Calculations on amorphous Zr₀.₅₈Si₀.₂₃Ti₀.₁₉O₂ with r2SCAN+rVV10 (remark: a learned potential made the glass) yield a S_vib(300 K) of 2.08 k_B per atom and a zero-point energy (ZPE) of 77.9 meV/atom.
Calculations on amorphous Ta₂O₅-ZrO₂-La₂O₃ (38.5 mol% Ta₂O₅ and 15.4 mol% La₂O₃, balance ZrO₂) with r2SCAN+rVV10 (remark: a learned potential made the glass) yield a S_vib(300 K) of 2.50 k_B per atom and a zero-point energy (ZPE) of 67.4 meV/atom.
Calculations on amorphous Sb₄₀S₃₆Te₂₄ with r2SCAN+rVV10 (remark: a learned potential made the glass) yield a S_vib(300 K) of 5.14 k_B per atom and a zero-point energy (ZPE) of 25.5 meV/atom.
Calculations on amorphous Ta58Pb42 oxide with r2SCAN+rVV10 (remark: a learned potential made the glass) yield a S_vib(300 K) of 3.07 k_B per atom and a zero-point energy (ZPE) of 61.4 meV/atom.